Calculated properties

When NiPd2Se4 [C2/m] is calculated with r²SCAN, the energy above hull is 69 meV/atom, the cohesive energy is 3.58 eV/atom, the states at Fermi level is 0.49 per eV per atom, the unenhanced Sommerfeld coefficient is 8.05 mJ/(mol K²) and the density is 7.58 g/cm³.

We ran r²SCAN on Ba2Ge2Sn [Cmmm] and found that its energy above hull is 69 meV/atom, its cohesive energy is 3.67 eV/atom, its states at Fermi level is 0.35 per eV per atom, its unenhanced Sommerfeld coefficient is 4.10 mJ/(mol K²), its density is 5.66 g/cm³ and its formation energy with spin-orbit coupling is -0.650 eV/atom.